With r2SCAN, we obtain for CuMnO2 [P-1] (uniaxial strain ε = -0.5% along [100]) a longest Cu–neighbour distance in the first coordination sphere of 1.832 Å and a mean transverse strain ε_trans of 0.137 %.